First-principles data

r²SCAN + spin-orbit coupling gives Nb₃O₇F (space group Cm) a hole-band spin splitting of 0.00 meV, a conduction-band spin splitting Δ_c of 3 meV and a linear spin-splitting coefficient of the conduction band of 0.06 eV Å.